Simulation summary

LaYAu (Amm2) by r2SCAN => La 5d projected DOS at the Fermi level (states/eV per La atom) 0.84, La 4f projected DOS at the Fermi level (states/eV per La atom) 0.10, Y 4d projected DOS at the Fermi level (states/eV per Y atom) 0.81, Au 5d projected DOS at the Fermi level (states/eV per Au atom) 0.056
P-3m1 La2O2S(0001) on F-43m AlAs(111)B, fit 2 by r²SCAN+rVV10 => interfacial work of separation 1.29 J/m², minimum interfacial distance 1.72 Å, interfacial dipole -0.931 eV
Li2B4O7 (I41cd) by r2SCAN (remark: signs depend on the cell's orientation) => piezoelectric stress coefficient e15 -0.37 C/m², piezoelectric stress coefficient e31 -0.24 C/m², piezoelectric stress coefficient e33 -0.80 C/m² [measured: piezoelectric coefficient e15 0.36 C/m² (single crystal), piezoelectric coefficient e31 0.23 C/m² (single crystal, 298 K), piezoelectric coefficient e33 0.91 C/m² (single crystal, 298 K)]
Mg3Au4Ge (R-3m) by r2SCAN => NN Mg–Au separation 2.80 Å, NN Au–Ge separation 2.85 Å
Fm-3m Pt(111) on Cmcm Ca3VN3(010) by r²SCAN+rVV10 (remark: this method failed a lab check: work of separation) => interfacial work of separation 2.11 J/m²
LaCuGa (P63/mmc) by HSE06 (remark: doubtful: it includes the strain energy of another functional's geometry) => heat of formation -0.46 eV/atom
1T-TaTe2 (P-3m1) by r²SCAN+D4 (remark: with spin-orbit coupling) => energy above the lowest-energy combination of other phases 41 meV atom⁻¹
Sc2Ni2In, (100) surface slab, ~7 Å thick, indexed on the ordered crystal's axes, outermost Ni replaced by Pd by r2SCAN => N(E) within ~0.2 eV of EF 0.621 states/eV per atom
Y2MnRh4P3 (P-4m2) by r2SCAN => number of 3p electrons per phosphorus atom in filled states 3.6, occupied P 3p band centre relative to EF -4.94 eV
Cu3S2 (P-421m) by r²SCAN + spin-orbit coupling => total spin magnetisation (μ₀M_spin) 0.09 T
Y8Ge3BiTe4 (R-3m) by r²SCAN+rVV10 => average Y Bader charge 1.73 e, average Ge Bader charge -2.13 e, average Bi Bader charge -1.73 e, average Te Bader charge -1.42 e
Ba3MgIn3 (C2/m) by r2SCAN => Vzz(Mg) 0.54 ×10²¹ V/m², asymmetry parameter of the electric field gradient at Mg 0.24, magnitude of the Mg quadrupole coupling constant 2.59 MHz, highest NQR transition frequency for Mg 0.769 MHz